Simulation summary

- Cs2PdBiSb [Amm2], 1 + 1 superlattice: HSE06 avg. distance from Bi to its 3 NNs 2.817 angstrom